Simulation summary

Calculations on CrLiGe2O6 (space group P21/c, #14) with BEEF-vdW (remark: in its own antiferromagnetic order) yield a total spin moment per formula unit of 0.00 μB.
With r2SCAN, we obtain for AuRh3Eu2 (space group R-3m, #166) a total spin moment per formula unit of 13.01 μB.
With r2SCAN, we obtain for Ta4TiSc3C8 (space group C2/m, #12) a total spin moment per formula unit of 0.00 μB.
Calculations on orthorhombic NiMnSi with PBEsol yield a total spin moment per formula unit of 2.69 μB.
With r2SCAN, we obtain for K2RhOs3O12 (space group R-3m) a total spin moment per formula unit of 0.00 μB.
With r2SCAN+rVV10, we obtain for Al3In2Sb5 (space group C2, #5) a total spin moment per formula unit of 0.00 μB.
Calculations on PdGeTeO6 (space group P-31c, #163) with r2SCAN yield a total spin moment per formula unit of 0.00 μB.
With r2SCAN, we obtain for Mn4O5 (space group Cmcm, #63) (remark: not the ground state) a total spin moment per formula unit of 18.00 μB.
With r2SCAN, we obtain for BaPdGe3 (space group I4mm) a total spin moment per formula unit of 0.00 μB.
With LDA, we obtain for Cu2Sb-type AlMnGe a total spin moment per formula unit of 1.69 μB.
With r2SCAN+U, we obtain for Cr2Rb4I7Br2 (space group Cmm2, #35) (remark: the magnetic order is undecided) a total spin moment per formula unit of 0.00 μB.
Calculations on RuFeSr2O6 (space group Fm-3m, #225) with HISS (remark: other calculations of this phase find no net moment) yield a total spin moment per formula unit of 8.0 μB.
With r2SCAN+rVV10, we obtain for In3Mg (space group Pm-3m, #221) a total spin moment per formula unit of 0.00 μB.
Calculations on TiCu2F8 (space group C2/m, #12) with r2SCAN+rVV10 yield a total spin moment per formula unit of 0.00 μB.
Calculations on CdMg3Se4 (space group Pm-3m, #221) with r2SCAN+rVV10 yield a total spin moment per formula unit of 0.00 μB.
With r2SCANh, we obtain for MgW6O12 (space group R-3) a total spin moment per formula unit of 0.00 μB.
Calculations on BiFeSe3 (space group R3m) with PBEsol (remark: another spin order may be lower) yield a total spin moment per formula unit of 2.77 μB.
Calculations on IrCaBa3O6 (space group R-3c, #167) with r2SCAN yield a total spin moment per formula unit of 1.00 μB.
Calculations on scheelite-type MoBaO4 with r2SCAN yield a total spin moment per formula unit of 0.00 μB.
Calculations on Fe8Ta4Y (space group P6/mmm, #191) with r2SCAN (remark: the magnetic order is undecided) yield a total spin moment per formula unit of 0.00 μB.
With r2SCAN, we obtain for RhFeTa2 (space group P4/mmm, #123) a total spin moment per formula unit of 0.2 μB.
With r2SCANh, we obtain for GaSi4As (space group P212121, #19) a total spin moment per formula unit of 0.00 μB.
With r2SCAN, we obtain for Cs2HgSn (space group P-4m2) a total spin moment per formula unit of 0.17 μB.
Calculations on AgCuLi6Fe2 (space group Cm, #8) with PBEsol (remark: another spin order may be lower) yield a total spin moment per formula unit of 4.55 μB.